DFT results

We ran r2SCAN with HSE06 band edges on an O antisite on the C site (OC) in Al₄CO₄ (space group Cmc2₁) and found that its (2+/+) thermodynamic transition level above the valence band edge is 2.99 eV, its (2+/+) thermodynamic transition level below the conduction band edge is 2.19 eV, its (+/0) thermodynamic transition level above the valence band edge is 3.03 eV, its (+/0) thermodynamic transition level below the conduction band edge is 2.16 eV, its (0/−) thermodynamic transition level above the valence band edge is 4.96 eV and its (0/−) thermodynamic transition level below the conduction band edge is 0.23 eV.
When Mg₂Cd₂ZnS₃Se₂ (space group Cm) is calculated with HSE, the average volume per atom is 24.5 Å³/atom.
We ran vdW-DF2 on In₂PdNi (space group P4/mmm) (keeping the Mg₂PdNi lattice) (remark: doubtful: it relaxed to a cell whose proportions differ from the given one's by over 8%) and found that its density of states within about 0.2 eV of the Fermi energy is 0.399 states/eV per atom, its ⟨v_F⟩ is 8.165 10⁵ m/s and its largest on-site spin moment is 0.000 μB.
We ran r²SCAN on Ba₃In₂Al₂ (space group C2/m) and found that its magnitude of the Al quadrupole coupling constant is 5.44 MHz and its highest zero-field quadrupole resonance frequency of the Al nuclei is 1.54 MHz.
When RuRhP (space group Pnma) is calculated with r²SCAN, the reflectance trough wavelength is 630 nm and the reflectance R(λ_dip) is 46 %.
When Ag₂ZnSiTe₄ (space group I4̄) is calculated with HSE, the computed smallest direct band-gap energy E_g,dir is 1.53 eV and the computed electronic band gap E_g with SOC included is 1.31 eV.
We ran r2SCAN+rVV10 and HSE06 on CuSe₂O₅ (space group C2/c) and found that its maximum polar LO phonon wavenumber is 892 cm-1.
When Sc₂Ti₂O₇ (space group C2/m) is calculated with HSE, the computed smallest direct band-gap energy E_g,dir is 5.57 eV and the computed electronic band gap E_g with SOC included is 5.44 eV.
In the lab, MgF2 (P42/mnm) shows a band gap of 12.2 eV and an optical gap of 11.8 eV (single crystal, approximate one-photon absorption edge). When MgF2 (space group I41/amd) is calculated with HSE, the computed smallest direct band-gap energy E_g,dir is 9.78 eV and the computed electronic band gap E_g with SOC included is 9.45 eV.
We ran PET-OMat-S (machine-learned potential) on Ba₅Zn₆ (space group P6̄m2) and found that its average volume per atom is 32.1 Å³/atom.
We ran r2SCAN+U on FrCrMo₂O₈ (space group P3̄m1) and found that its in-plane (ab) hole effective mass is 3.2 m₀.
We ran r²SCAN on Sr₂MgAg₄Sn₃ (space group P4̄m2) and found that its rigidity modulus is 18.9 GPa, its Young's modulus (Y) is 50.8 GPa, its Poisson's ratio is 0.35, its mass per unit volume is 6.52 g/cm^3, its hydrostatic bulk modulus is 54.8 GPa and its universal anisotropy index A^U is 0.53.